At the r2SCAN meta-GGA level, LaMg6In2 [P4/mmm] shows a colour CIELAB (L*) of 87, a colour CIELAB (a*) of 2, a colour CIELAB (b*) of -4 and a colour CIELAB (C*) of 4. According to r2SCAN+U, Bi3FeO6 (100) [Cmc21, No. 36] (terminated by Bi over O) has a tensile surface stress averaged over directions of 1.2 N/m. At the r2SCAN meta-GGA level, AgB9BaO15 [R3c, No. 161] shows a calculated non-polar reference's band gap of 4.45 eV. At the r2SCAN meta-GGA level, PuHF [P4/nmm] shows a magnetisation of 1.58 T and a spin polarisation at Fermi level of 86 %. According to DFT (PBEsol), C2Mo2Ta [R-3m, No. 166] has a volume of 11.8 Å³/atom. At the r2SCAN meta-GGA level, Li3USn2Se6 [C2/m] shows a sizes of spin moments (with spin-orbit coupling, U) of 1.26 μB. According to r2SCAN+rVV10, YBiS [P4/nmm] has a width of hyperbolic range of 1.54 eV and a mean interband ε2 from 800 to 2500 nm of 1.8. According to derived from HSE06, and from the study of self-trapping (r2SCAN, with the carrier's self-interaction removed), with any spin-orbit correction, LiNbO3-type zinc metastannate [R3c, No. 161] has a calculated band gap, with any spin-orbit shift, less the depth of the self-trapped hole's level of 2.17 eV. According to HSE06 hybrid DFT, BiAsO4 [I41/a] has a calculated band gap of 4.42 eV. At the r2SCAN+U level, barium cobalt vanadate (BaCo2V2O8) [R-3, No. 148] shows a mean field temperature of 20 K, a Curie Weiss temperature of -36 K, a magnon bandwidth of 2.7 meV, a fastest magnon speed of 0.31 km/s and a slowest magnon speed of 0.16 km/s. According to HSE06 + spin-orbit coupling, holes in beta-BaZn2As2 [I4/mmm] has a highest power factor over relaxation time (300 K) of 5.2 ×10¹⁰ W/(m K² s), a highest power factor over relaxation time (600 K) of 24 ×10¹⁰ W/(m K² s) and a highest power factor over relaxation time (900 K) of 51 ×10¹⁰ W/(m K² s). At the r2SCAN+rVV10 level, BaCu3Se3 [C2/m, No. 12] shows a mean surface energy of the equilibrium shape of 0.468 J/m², a share of the equilibrium shape on its main form of face of 31 %, a flatness of the equilibrium shape of 1.13, an elongation of the equilibrium shape of 1.09, a sphericity of the equilibrium shape of 0.92 and a formation energy of a 5 nm particle of -0.684 eV per atom. At the r2SCAN meta-GGA level, AlCrGd3S7 [P1, No. 1] shows an energy above hull of 4 meV/atom, a cohesive energy of 5.22 eV/atom and a density of 5.10 g/cm³. According to r2SCAN meta-GGA, Sr2RhPd4Sn3 [P-4m2] has a field gradient Vzz (Sr) of 1.47 ×10²¹ V/m², a field gradient's asymmetry (Sr) of 0.68, a quadrupole coupling size (Sr) of 10.8 MHz, a highest NQR line (Sr) of 1.73 MHz, a field gradient Vzz (Rh) of -1.74 ×10²¹ V/m² and a field gradient's asymmetry (Rh) of 0.00. According to r2SCAN meta-GGA, NiS4Zr2 [Cm, No. 8] has a bulk modulus of 78 GPa. At the r2SCAN+rVV10 with HSE06 band edges level, orthorhombic K2Se3(100)/anosovite-type Ta3N5(001) shows a valence offset (film less substrate) of 0.425 eV and a conduction offset (film less substrate) of -0.327 eV. According to r2SCAN + spin-orbit coupling, ordered Ge0.1875Si0.8125 [P1, No. 1] (remark: The undoped crystal's own electrons and holes change the coefficient by 10 μV/K or more up to 10¹⁹ per cm³ at 900 K, and the second set's often at heavier doping and lower temperature too. Those values hang on the gap, and on giving electrons and holes the same relaxation time. r2SCAN usually makes a gap too narrow. HSE06 gives these bands a gap of 1.06 eV) has a undoped Seebeck coefficient (600 K) of -48 μV/K and a undoped Seebeck coefficient (900 K) of -13 μV/K. According to r2SCAN+rVV10, AlV2Te4 [Fd-3m] (remark: metallic, and in good metals electrons carry most of the heat) has a bulk over shear modulus of 2.45, a longitudinal sound speed of 4.14 km/s, a transverse sound speed of 2.13 km/s, a mean sound speed of 2.39 km/s, a Debye temperature of 237 K and a minimum lattice thermal conductivity of 0.52 W/(m K). According to r2SCAN+rVV10, the (211) surface of AsS3 [I213] has a surface energy of 0.35 J/m2. According to r2SCAN meta-GGA, GaHf2NZr (010) [Cmcm, No. 63] has a surface energy of 2.22 J/m2. At the r2SCAN meta-GGA level, AgAl6Ti [P-6m2, No. 187] shows a reflectance (450 nm) of 63 %, a reflectance (550 nm) of 66 %, a reflectance (633 nm) of 64 % and a reflectance (650 nm) of 65 %. At the r2SCAN+rVV10 level, C4H6O4 [P21/c, No. 14] shows a mean Bader charge (C) of 0.83 e, a mean Bader charge (H) of 0.27 e and a mean Bader charge (O) of -1.24 e. At the r2SCAN meta-GGA level, MnCoNiIn [F-43m] shows a reflectance (450 nm) of 41 %, a reflectance (550 nm) of 58 %, a reflectance (633 nm) of 58 % and a reflectance (650 nm) of 59 %. At the r2SCAN+rVV10 level, Si–As–Te glass (20 at.% Si, 9 at.% As and 71 at.% Te) (remark: a learned potential made the glass) shows a density of 4.873 g/cm³, a Young's modulus of 17.624 GPa, a mean coordination of 2.567, a mean bond length of 2.614 Å and a formation energy of 0.053 eV/atom. At the r2SCAN meta-GGA level, HfN4NbZr2 [P2/m, No. 10] shows a mean Bader basin volume (Hf) of 10.7 Å³, a mean Bader basin volume (Zr) of 11.2 Å³, a mean Bader basin volume (Nb) of 12.1 Å³ and a mean Bader basin volume (N) of 11.9 Å³. At the WC level, CaGaNi2 [R-3m, No. 166] shows a density of states within about 0.2 eV of the Fermi level of 0.632 states/eV per atom and a mean Fermi velocity of 4.439 10⁵ m/s. According to r2SCAN+rVV10, Tl3Cr2UTe6 [C2/m] has a volume of 30.6 Å³/atom. At the r2SCAN+U level, LaFeTeO6 [P-31c] shows a Neel temperature of 2.4 K, a mean field temperature of 5.9 K and a Curie Weiss temperature of -14 K. According to r2SCAN meta-GGA, C3CsMnN3 [Fm-3m, No. 225] (temperature: 600 K) has an isochoric heat capacity of 2.20 MJ/(m³ K). At the HSE06 hybrid DFT level, ordered Hg0.2Cd0.8O [C2/m, No. 12] shows a calculated band gap of 0.28 eV. According to HSE06 hybrid DFT, MnO6Pb2Te [Fm-3m, No. 225] has a sizes of the largest moments within atomic spheres (Mn) of 4.18 μB. At the DD-RSH-CAM level, a S-on-Zn antisite in ordered Cd0.5Zn0.5S [P-4m2, No. 115] shows a transition level above valence band (+3/+2) of 0.11 eV, a transition level below conduction band (+3/+2) of 3.05 eV, a transition level above valence band (+2/+1) of 0.46 eV, a transition level below conduction band (+2/+1) of 2.69 eV, a transition level above valence band (+1/0) of 1.12 eV and a transition level below conduction band (+1/0) of 2.04 eV.